r²SCAN run on orthorhombic vanadium germanide (V₅Ge) in Cmmm, orthorhombic, (010)-oriented surface, 12.2 Å slab finished: density of electronic states g(E) within roughly 0.2 eV on either side of the Fermi level = 1.049 states/eV per atom
r²SCAN run on trigonal Sr-In-Sn compound SrIn₆Sn₂ in P3̄m1, trigonal finished: plasma frequency = 5.66 eV, RMS Fermi velocity = 9.91 ×10⁵ m/s, figure of merit ρ0λ = 16.8 ×10⁻¹⁶ Ω m², lowest Drude plasma frequency = 2.99 eV, highest plasma frequency ωp in any direction = 6.60 eV, figure of merit ρλ along the optimal transport axis = 12.8 ×10⁻¹⁶ Ω m²
r²SCAN run on schreibersite (triiron phosphide) finished: total magnetic moment per atom = 1.74 μ_B/atom [lab value: saturation moment per atom = 1.35 μB]
r2SCAN+rVV10 run on cubic cesium lead uranium sulfide (Cs₄PbU₃S₁₂) in Im3̄m, cubic finished: Pugh's ratio B/G = 1.82, vl = 4.15 km/s, transverse speed of sound = 2.34 km/s, average elastic wave velocity vm = 2.60 km/s, ΘD = 252 K, κph,min = 0.52 W/mK
r²SCAN run on orthorhombic lutetium palladium oxide (Lu₂PdO₄) in Cmce, orthorhombic finished: density of states effective mass for electrons = 4.6 m0, 300 K effective density of conduction-band states NC = 2.5e+20 cm^-3, energy separation between the two lowest conduction bands = 3.00 eV, mh = 2.5 m0, valence band DOS mass = 14 m0, valence-band effective DOS at room temperature = 1.3e+21 cm^-3
r2SCANh run on orthorhombic aluminum tin oxide (Al₂SnO₅) in Cmcm, orthorhombic finished: mean atomic volume = 10.8 Å3/atom
r2SCAN+rVV10 run on monoclinic yttrium tin bismuth telluride (Y₆SnBi₂Te₃) in C2/m, monoclinic finished: minimum yttrium–tin bond distance d_min = 3.01 Å, minimum yttrium–bismuth bond distance d_min = 3.09 Å, minimum yttrium–tellurium bond distance d_min = 3.12 Å
r2SCAN+rVV10 run on trigonal MgSb₄Te₇(0001) surface in P3̄m1, trigonal, top layer Te, then Sb, Te and Mg, from the bulk band edges finished: surface electron affinity (EA) = 4.18 eV
GAM run on Pt2CuAl in Cmmm (remark: without LO-TO splitting) finished: highest phonon wavenumber at q = 0 (without LO–TO splitting) = 292 cm^-1
MACE-MPA-0 (machine-learned potential) run on trigonal O₁₅SbSr₅Ta₃ in P3m1, trigonal finished: highest Gamma-point phonon wavenumber of the calculated cell = 852.2 cm^-1
r²SCAN run on rhombohedral Ag-In-Sn compound AgInSn₂ in R3m, rhombohedral finished: imaginary dielectric function ε2 (interband only) at 0.5 eV = 88, imaginary dielectric function ε2 (interband only) at 0.75 eV = 70, imaginary dielectric function ε2 (interband only) at 1 eV = 57, imaginary dielectric function ε2 (interband only) at 1.25 eV = 36, imaginary dielectric function ε2 (interband only) at 1.5 eV = 26, imaginary dielectric function ε2 (interband only) at 2 eV = 17
r²SCAN run on orthorhombic Al₃HfIr₃Mg₃Ti₂ in Imm2, orthorhombic finished: relative permittivity εr (electronic contribution, averaged over directions) = 18.11, n_avg (long-wavelength limit, mean over directions) = 4.256
r²SCAN run on tetragonal ordered ZnSe₀.₅S₀.₅ in P4̄m2, tetragonal, at 600 kelvin finished: 100 × F_cubic/F_harmonic at classical thermal displacements = 29, 100 × τ_4ph⁻¹/τ_total⁻¹ for heat-carrying modes = 24, coherences' conductivity κC as a percentage of total lattice thermal conductivity = 1
SevenNet-l3i5 (machine-learned potential) run on Ti2RhPtGa2 in P-6m2, +2.4% biaxial strain in the (0001) plane, other dimensions held finished: minimum optical phonon frequency ω_min at the Γ point (imaginary modes negative) = 46.29 cm^-1
r2SCAN+U run on Ba2CoUO6 in Fm-3m finished: Ba 5p electron count per atom (filled states) = 5.9, barium 5p band centre (filled states only, valence band top at zero) = -11.60 eV, Co 3d electron count per atom (filled states) = 7.1, cobalt 3d band centre (filled states only, valence band top at zero) = -2.68 eV, U 6d electron count per atom (filled states) = 1.9, uranium 6d band centre (filled states only, valence band top at zero) = -3.82 eV
r²SCAN run on tetragonal hafnium tantalum nitride (Hf₄TaN₄) in I4/m, tetragonal finished: compression modulus = 263 GPa